| Compound | Symmetry | Functional | Distance to the convex hull [meV/atom] | Energy of cohesion [eV/atom] | N(EF) [per eV per atom] | γ_bare [mJ/(mol K²)] | Density ρ [g/cm^3] |
|---|---|---|---|---|---|---|---|
| Zr6C2O3N | C2/m, no. 12 | r2SCAN | 66 | 7.31 | 0.31 | 8.9 | 7.02 |